Within DFT (PBEsol), YRu₂Si₂ (No. 69) is found to have a volume of 16.3 Å³/atom.